Computed values

| crystal | space group | case | theory | remark | result |
|---|---|---|---|---|---|
| sinoite (Si2N2O) | - | B substituting for Si paired with C substituting for N | HSE06 | B_Si–C_N(+2) has rearranged away from the named sites; the host may rearrange around B_Si–C_N(+2); B_Si–C_N can rearrange into a lower defect | pair binding energy (> 0 is attractive) for (B_Si–C_N)^{••} formed from B_Si^{•} + C_N^{•} 2.38 eV |
| Fe5Ir4 | I4/mmm | +3.6% shear strain between [110] and [001] | PET-OMat-S (machine-learned potential) | not the ground state | E_strained − E_unstrained 6.863 meV per atom; σ_shear 4.689 GPa |
| tetragonal RbAgCdTe2 | No. 119 | - | PBEsol | - | lowest optical phonon frequency at Γ (imaginary shown as negative) 31.60 cm-1 |
| tetragonal NbAuIn2 | No. 123 | - | MACE-MPA-0 (machine-learned potential) | - | heat of formation -0.06 eV/atom |
| tetragonal Ti3CuGa2 | No. 123 | - | r2SCAN | - | plasma frequency 3.13 eV; root mean square (RMS) electron velocity on the Fermi surface 3.46 ×10⁵ m/s; electrical resistivity times electron MFP 18.6 ×10⁻¹⁶ Ω m²; ħω_p,min 2.95 eV; max. plasma freq. 3.21 eV; ρλ product along the best axis 17.8 ×10⁻¹⁶ Ω m² |
| Ba2SrMoO6 | I4/m | - | r2SCAN | - | average QTAIM atomic volume of Ba 23.8 Å3; average QTAIM atomic volume of Sr 15.3 Å3; average QTAIM atomic volume of Mo 8.3 Å3; average QTAIM atomic volume of O 14.3 Å3 |
| rhombohedral Ca2Ag12Ga5 | No. 166 | - | r2SCAN | - | hyperbolic spectral bandwidth Δ(ħω) 0.00 eV; mean imaginary dielectric constant ε₂ due to interband transitions at wavelengths of 800 to 2500 nm 71 |
| hexagonal MgIr2 | No. 194 | (10-10) facet, 8.9-Å-thick slab | PBEsol | - | computed band gap 0.00 eV |
| monoclinic Rb2SBr4I2 | No. 12 | - | PBEsol | - | lowest optical phonon frequency at Γ (imaginary shown as negative) 17.32 cm-1 |
| orthorhombic BaPb | No. 63 | - | r2SCAN | - | bulk modulus 27 GPa |
| hexagonal CsNiCl3 | No. 194 | - | r2SCAN+U+rVV10 | - | magnetic moment 0.00 Bohr magnetons per atom |
| cubic Ti6Ni17Si7 | No. 225 | - | r2SCAN | - | elastic shear modulus 106 GPa; Young's modulus E 274 GPa |
| tetragonal NiScON | No. 123 | absolute temperature 300 K | r2SCAN | - | cubic anharmonic force as a percentage of the harmonic force at classical thermal displacements 15; % of heat-carrying phonon scattering from 4ph processes 16; percentage of κ_lat carried by phonon coherences 1 |
| tetragonal BaAg2CuF8 | No. 82 | at 15 gigapascals | PBEsol | - | atomic volume 11.8 Å^3/atom |
| monoclinic C14H16N2O2S4 | No. 14 | - | HSE06 | - | computed lowest direct bandgap 2.80 eV; computed band gap in the presence of spin-orbit coupling 2.76 eV |
| orthorhombic ZrPt6Zn5 | No. 65 | - | r2SCAN | - | heat of formation -0.73 eV/atom |